Simulation summary

BaAg<sub>2</sub>In<sub>3</sub> (space group C2/m) by r2SCAN meta-GGA -> energy above hull 41 meV/atom, cohesive energy 2.85 eV/atom, states at Fermi level 0.37 per eV per atom, unenhanced Sommerfeld coefficient 5.28 mJ/(mol K²), density 7.34 g/cm³
HfTaNi6 (space group P-6m2) by r2SCAN meta-GGA -> energy above hull 14 meV/atom, cohesive energy 5.69 eV/atom, states at Fermi level 0.40 per eV per atom, unenhanced Sommerfeld coefficient 7.44 mJ/(mol K²), density 12.05 g/cm³, formation energy with spin-orbit coupling -0.412 eV/atom
V<sub>8</sub>Au (space group I4/mmm) by r2SCAN meta-GGA -> energy above hull 0.0 meV/atom, cohesive energy 4.60 eV/atom, states at Fermi level 0.93 per eV per atom, unenhanced Sommerfeld coefficient 19.71 mJ/(mol K²), density 8.17 g/cm³, formation energy with spin-orbit coupling -0.081 eV/atom
Ba4Pt3Ga (space group Pmm2) by r2SCAN meta-GGA -> energy above hull 78 meV/atom, cohesive energy 4.27 eV/atom, states at Fermi level 0.49 per eV per atom, unenhanced Sommerfeld coefficient 9.28 mJ/(mol K²), density 7.98 g/cm³, formation energy with spin-orbit coupling -0.719 eV/atom
La<sub>2</sub>Co<sub>3</sub>CuAs<sub>4</sub> (space group P-4m2) by r2SCAN meta-GGA -> energy above hull 59 meV/atom, cohesive energy 4.50 eV/atom, states at Fermi level 0.33 per eV per atom, unenhanced Sommerfeld coefficient 7.8 mJ/(mol K²), density 7.90 g/cm³
ErNiGa (space group Pnma) by r2SCAN meta-GGA -> energy above hull 0.0 meV/atom, states at Fermi level 0.55 per eV per atom, unenhanced Sommerfeld coefficient 3.87 mJ/(mol K²), density 9.51 g/cm³
Ba<sub>2</sub>CuGa<sub>7</sub> (space group P4mm) by r2SCAN meta-GGA -> energy above hull 23 meV/atom, cohesive energy 3.23 eV/atom, states at Fermi level 0.30 per eV per atom, unenhanced Sommerfeld coefficient 7.1 mJ/(mol K²), density 6.30 g/cm³
Ca<sub>3</sub>Mg<sub>2</sub>Ag<sub>6</sub> (space group Im-3m) by r2SCAN meta-GGA -> energy above hull 37 meV/atom, cohesive energy 2.67 eV/atom, states at Fermi level 0.41 per eV per atom, unenhanced Sommerfeld coefficient 10.7 mJ/(mol K²), density 5.36 g/cm³
Sr<sub>5</sub>CaMg<sub>4</sub> (space group P4/mmm) by r2SCAN meta-GGA -> energy above hull 41 meV/atom, cohesive energy 1.82 eV/atom, states at Fermi level 0.98 per eV per atom, unenhanced Sommerfeld coefficient 23.0 mJ/(mol K²), density 2.42 g/cm³
VPd<sub>5</sub>Au<sub>6</sub> (space group Cmmm) by r2SCAN meta-GGA -> energy above hull 20 meV/atom, cohesive energy 3.95 eV/atom, states at Fermi level 0.45 per eV per atom, unenhanced Sommerfeld coefficient 12.7 mJ/(mol K²), density 15.13 g/cm³, formation energy with spin-orbit coupling -0.154 eV/atom
Y<sub>6</sub>CoCu<sub>5</sub> (space group Immm) by r2SCAN meta-GGA -> energy above hull 29 meV/atom, cohesive energy 4.27 eV/atom, states at Fermi level 0.58 per eV per atom, unenhanced Sommerfeld coefficient 16.4 mJ/(mol K²), density 6.11 g/cm³
Ti<sub>2</sub>TaZnC (space group P4/mmm) by r2SCAN meta-GGA -> energy above hull 122 meV/atom, cohesive energy 5.71 eV/atom, states at Fermi level 0.67 per eV per atom, unenhanced Sommerfeld coefficient 7.90 mJ/(mol K²), density 8.07 g/cm³, formation energy with spin-orbit coupling -0.426 eV/atom
Zr<sub>5</sub>Fe<sub>3</sub> (space group P4/mmm) by r2SCAN meta-GGA -> energy above hull 115 meV/atom, cohesive energy 5.30 eV/atom, states at Fermi level 1.00 per eV per atom, unenhanced Sommerfeld coefficient 18.80 mJ/(mol K²), density 7.08 g/cm³
SrIn<sub>3</sub> (space group P6<sub>3</sub>/mmc) by r2SCAN meta-GGA -> energy above hull 57 meV/atom, cohesive energy 2.68 eV/atom, states at Fermi level 0.57 per eV per atom, unenhanced Sommerfeld coefficient 5.40 mJ/(mol K²), density 6.20 g/cm³
ScCo<sub>2</sub>Ge<sub>4</sub> (space group Pnma) by r2SCAN meta-GGA -> energy above hull 33 meV/atom, cohesive energy 4.44 eV/atom, states at Fermi level 0.27 per eV per atom, unenhanced Sommerfeld coefficient 4.48 mJ/(mol K²), density 7.35 g/cm³
BaSr<sub>4</sub>Ca (space group C2/m) by r2SCAN meta-GGA -> energy above hull 10 meV/atom, cohesive energy 1.88 eV/atom, states at Fermi level 0.85 per eV per atom, unenhanced Sommerfeld coefficient 12.06 mJ/(mol K²), density 2.59 g/cm³
Ta<sub>3</sub>W<sub>2</sub> (space group I4/mmm) by r2SCAN meta-GGA -> energy above hull 5 meV/atom, cohesive energy 8.05 eV/atom, states at Fermi level 0.86 per eV per atom, unenhanced Sommerfeld coefficient 10.10 mJ/(mol K²), density 17.73 g/cm³, formation energy with spin-orbit coupling -0.082 eV/atom; vs observed: Ta0.60W0.40 (alloy, A2 (bcc), Im-3m): Sommerfeld coefficient = 3.08 mJ/(mol K²) (low-temperature calorimetry)
CaPtIn (space group Pnma) by r2SCAN meta-GGA -> energy above hull 0.0 meV/atom, cohesive energy 4.33 eV/atom, states at Fermi level 0.42 per eV per atom, unenhanced Sommerfeld coefficient 2.97 mJ/(mol K²), density 8.66 g/cm³, formation energy with spin-orbit coupling -0.917 eV/atom
Y<sub>4</sub>ScAg<sub>5</sub> (space group P4/mmm) by r2SCAN meta-GGA -> energy above hull 6 meV/atom, cohesive energy 3.79 eV/atom, states at Fermi level 0.59 per eV per atom, unenhanced Sommerfeld coefficient 13.8 mJ/(mol K²), density 6.78 g/cm³
PuBrF (space group P4/nmm) by r2SCAN+U -> energy above hull 0.0 meV/atom, states at Fermi level 0.15 per eV per atom, unenhanced Sommerfeld coefficient 1.05 mJ/(mol K²), density 8.76 g/cm³
SrPdPtGa<sub>2</sub> (space group P4/nmm) by r2SCAN meta-GGA -> energy above hull 0.0 meV/atom, cohesive energy 4.33 eV/atom, states at Fermi level 0.46 per eV per atom, unenhanced Sommerfeld coefficient 5.45 mJ/(mol K²), density 8.86 g/cm³, formation energy with spin-orbit coupling -0.862 eV/atom
ScRu<sub>2</sub>Si (space group P4/mmm) by r2SCAN meta-GGA -> energy above hull 30 meV/atom, cohesive energy 6.04 eV/atom, states at Fermi level 0.44 per eV per atom, unenhanced Sommerfeld coefficient 4.16 mJ/(mol K²), density 8.16 g/cm³
Nb<sub>3</sub>Mo<sub>4</sub> (space group I4/mmm) by r2SCAN meta-GGA -> energy above hull 2 meV/atom, cohesive energy 6.10 eV/atom, states at Fermi level 0.54 per eV per atom, unenhanced Sommerfeld coefficient 8.89 mJ/(mol K²), density 9.50 g/cm³
Y3Co8Sn4 (space group P63mc) by r2SCAN meta-GGA -> energy above hull 83 meV/atom, cohesive energy 4.49 eV/atom, states at Fermi level 0.56 per eV per atom, unenhanced Sommerfeld coefficient 19.7 mJ/(mol K²), density 7.86 g/cm³, formation energy with spin-orbit coupling -0.273 eV/atom
Ca<sub>2</sub>CrN<sub>2</sub> (space group C2/m) by r2SCAN meta-GGA -> energy above hull 117 meV/atom, cohesive energy 4.35 eV/atom, states at Fermi level 0.16 per eV per atom, unenhanced Sommerfeld coefficient 1.95 mJ/(mol K²), density 3.42 g/cm³
CaCoBN (space group P4/nmm) by r2SCAN meta-GGA -> energy above hull 47 meV/atom, cohesive energy 5.27 eV/atom, states at Fermi level 0.32 per eV per atom, unenhanced Sommerfeld coefficient 3.04 mJ/(mol K²), density 4.37 g/cm³
BaCoRhP<sub>2</sub> (space group I-4m2) by r2SCAN meta-GGA -> energy above hull 18 meV/atom, cohesive energy 4.76 eV/atom, states at Fermi level 0.51 per eV per atom, unenhanced Sommerfeld coefficient 5.95 mJ/(mol K²), density 6.26 g/cm³
Sc<sub>2</sub>NH<sub>2</sub> (space group P-3m1) by r2SCAN meta-GGA -> energy above hull 5 meV/atom, cohesive energy 4.82 eV/atom, states at Fermi level 0.30 per eV per atom, unenhanced Sommerfeld coefficient 3.55 mJ/(mol K²), density 3.58 g/cm³
Ir<sub>3</sub>PtB<sub>3</sub> (space group R-3) by r2SCAN meta-GGA -> energy above hull 93 meV/atom, cohesive energy 6.70 eV/atom, states at Fermi level 0.26 per eV per atom, unenhanced Sommerfeld coefficient 4.34 mJ/(mol K²), density 15.41 g/cm³, formation energy with spin-orbit coupling -0.153 eV/atom
Ag<sub>4</sub>AsSe<sub>3</sub> (space group Cc) by r2SCAN meta-GGA -> energy above hull 90 meV/atom, cohesive energy 2.79 eV/atom, states at Fermi level 0.18 per eV per atom, unenhanced Sommerfeld coefficient 3.36 mJ/(mol K²), density 6.54 g/cm³
Y6SbAs3P2 (space group C2/m) by r2SCAN meta-GGA -> energy above hull 30 meV/atom, cohesive energy 5.29 eV/atom, states at Fermi level 0.09 per eV per atom, unenhanced Sommerfeld coefficient 2.5 mJ/(mol K²), density 5.22 g/cm³, formation energy with spin-orbit coupling -1.736 eV/atom
Y2AuIn (space group Fm-3m) by r2SCAN meta-GGA -> energy above hull 70 meV/atom, cohesive energy 4.24 eV/atom, states at Fermi level 0.51 per eV per atom, unenhanced Sommerfeld coefficient 4.76 mJ/(mol K²), density 8.13 g/cm³, formation energy with spin-orbit coupling -0.736 eV/atom